Computed values

Crystal, Symmetry, System, Method, Remark, Result
HfCoPdIn, P-43m, -, BEEF-vdW, -, spin polarisation near the Fermi level -7.78 %
TaNiF6, Fm-3m, -, r2SCAN, -, spin polarisation near the Fermi level 29.68 %; maximum local spin moment 1.439 μ_B
Li2Au2Ni, Pmmn, 2 + 2 superlattice, PBEsol, -, spin polarisation near the Fermi level -21.24 %
cubic NiBaO3, -, cell parameters taken from SrNiO3, r2SCAN+rVV10, doubtful, spin polarisation near the Fermi level -68.32 %
CaCo3SnGe, P-6m2, on the lattice of CaRh3SnGe, r2SCAN, doubtful, spin polarisation near the Fermi level -18.28 %
Al3CuCo2(110) surface, P4/mmm, d_slab = 4.0 Å, r2SCAN, doubtful, spin polarisation near the Fermi level -16.50 %
Cu6Au5Mn(001) surface, Immm, d_slab = 5.9 Å, r2SCAN, doubtful, spin polarisation near the Fermi level 6.13 %
VRb2Br5, I4mm, -0.8% uniaxial strain parallel to [001], WC, -, spin polarisation near the Fermi level 100 %; maximum local spin moment 1.829 μ_B